Computed values

Sn3Ge12C (space group P3m1) by SCAN+rVV10 -> E_form 0.27 eV per atom
Ag1 Au1 Cd1 Ge1 Te4 (space group I-4, #82), (1 1 0)-oriented surface by r²SCAN -> surface energy per unit area 0.31 J/m²
Cr1 Cu1 Ni1 O4 (space group Imma, #74) by r2SCAN+U -> copper electric field gradient (Vzz) 14.0 ×10²¹ V/m², electric field gradient asymmetry η at the copper nucleus 0.92, absolute value of the nuclear quadrupole coupling constant of copper 74.2 MHz, position of the highest-frequency peak in the copper NQR spectrum 42.0 MHz, nickel electric field gradient (Vzz) -1.92 ×10²¹ V/m², electric field gradient asymmetry η at the nickel nucleus 0.03
KAlVCl6 (space group P-31c) by HSE06 -> calculated min. direct gap 4.32 eV
Tl2Sr2USe6 (space group C2/m) by r2SCAN+rVV10 -> mean atoms-in-molecules (AIM) basin volume for Tl 32.2 Å3, mean atoms-in-molecules (AIM) basin volume for Sr 19.7 Å3, mean atoms-in-molecules (AIM) basin volume for U 18.9 Å3, mean atoms-in-molecules (AIM) basin volume for Se 37.9 Å3
TiO2, N migration by the vacancy mechanism, anatase, on O's site, paired with a vacancy of O, charge +1 by RPA+ on HSE06's orbitals (remark: The lowest form's or the saddle's largest moves, in the smaller cell and then in HSE06, add up to over 0.8 Å, so HSE06's value is less sure; this method missed its lab check) -> energy barrier to migration along [0 1 0] 1.71 eV
Au1 La2 (space group Pnma, #62) by r²SCAN -> total DOS at the Fermi energy calculated with SOC 0.88 per eV per atom
Ba1 Cu5 La4 O12 (space group P4/m, #83) by r²SCAN -> energy separation to the next valence band of the same spin 0.00 eV
Cu1 Ni2 Zn3 (space group P4/mmm, #123) by r²SCAN -> occupation n_3d per Ni atom 9.1, DOS-weighted average of E − EF over occupied Ni 3d states -1.83 eV, occupation n_3d per Cu atom 9.8, DOS-weighted average of E − EF over occupied Cu 3d states -3.44 eV, occupation n_3d per Zn atom 10, DOS-weighted average of E − EF over occupied Zn 3d states -7.59 eV
Li1 Mn1 P1 (space group Pnma, #62) by r²SCAN -> ρ 3.17 g/cc, energy above the convex hull of competing phases 38 meV per atom, atomization energy per atom 3.46 eV per atom; vs observed: Li1 Mn1 P1 (Li1 Mn1 P1 type, P4/nmm): density 3.05 g/cm³ (measured density)
Al8 Pd3 Y3 (space group Immm, #71) by r²SCAN -> density of states at the Fermi energy 0.35 per eV per atom
Am2 Fr1 Li1 O4 (space group Cmcm, #63) by r²SCAN -> μ_Am 5.38 μB
Fe1 Ga3 Ge2 La3 (space group P-62m, #189), (10-10)-oriented surface, 18.5 Å film by HSE03 -> electronic density of states near the Fermi level (within about 0.2 eV) 0.233 states/eV per atom
palmierite-type Ba3V2O8, +2% biaxial strain in the (0001) plane by PET-OMat-S (machine-learned potential) -> elastic strain energy 4.320 meV per atom, average of the two in-plane principal stresses (tension taken as positive) 2.022 GPa
NiPtTe10 (space group C2/m), +2% biaxial strain in the (001) plane by SevenNet-l3i5 (machine-learned potential) -> elastic strain energy 3.010 meV per atom, average of the two in-plane principal stresses (tension taken as positive) 0.789 GPa
La3 Te4 (space group I-43d, #220), (2 1 1)-oriented surface, top layer Te, then La by r2SCAN+rVV10 -> vacuum work function 3.39 eV